First-principles data

formula; symmetry; case; method; mean width of the phonons, as a share of their frequency, at 300 K by the Boltzmann equation in r2SCAN [%]
rutile titanium dioxide; -; temperature: 300; Boltzmann equation in r²SCAN; 20.3
cubic Cd4B6O12S; I-43m; temperature: 300; Boltzmann equation in r²SCAN; 1.3